Calculated properties

Formula	Space group	measured	Theory	Remark	E_form [eV per atom]
Ga4Al3NAs6	R3m	-	DFT-PBEsol	-	-0.3
Sc2TeS	R-3m	-	optB88-vdW	-	-1.7
EuRuOsP2	I-4m2	-	DFT-r2SCAN	-	-0.9
palladium monogermanide	F-43m	-	AM05	doubtful: it includes the strain energy of another functional's geometry	0.1
ordered Sn1.5Si1.5N4	Imm2	-	DFT-PBEsol	doubtful: two programs disagree under PBEsol	-0.3
KLaSe2	R-3m	-	r2SCAN+rVV10	-	-2.1
Pu7GeCl12	R-3	-	r2SCAN+U	-	-2.1
Ra2Cu2AmNbO8	P4/mmm	-	r2SCAN+U	-	-2.5
Cs2K2NiO4	Cm	-	DFT-r2SCAN	-	-1.2
Rh7Al	Fm-3m	-	DFT-r2SCAN	-	-0.3
LaRhAl4Si2	P4/mmm	-	DFT-r2SCAN	-	-0.7
Mn5SnO12	C2/m	-	r2SCAN+U+rVV10	-	-1.7
Sc6Pt4AlGa	C2/m	-	LAK	doubtful: it includes the strain energy of another functional's geometry	-1.1
diiron silicide	P-3m1	Fe2Si (phase not stated): formation enthalpy -77.9 kJ/mol	r2SCAN+rVV10	-	-0.2
Sc6Ag5Bi	Immm	-	DFT-r2SCAN	-	-0.3
RbPbPaS4	Imma	-	r2SCAN+rVV10	-	-1.4
erbium trichloride	P6_3/mmc	ErCl3 (C2/m): formation enthalpy -970 kJ/mol, or -2.51 eV/atom (298 K)	r2SCAN+rVV10	-	-2.6
MnTiSe3	C2/m	-	DFT-r2SCAN	-	-1.1
Ti4Pt4PbSi3	I-42m	-	OFR2	doubtful: it includes the strain energy of another functional's geometry	-0.9
ScMoGa	Imma	-	DFT-r2SCAN	-	-0.4
Ag2Sn3Pb	Pn-3m	-	DFT-PBEsol	-	0.0
LaVN3	P1	-	DFT-r2SCAN	-	-1.2
SrAu2MgSn	I-4m2	-	DFT-PBEsol	-	-0.6
Ga4Sb2S9	P-3c1	-	DFT-HSE06	-	-0.4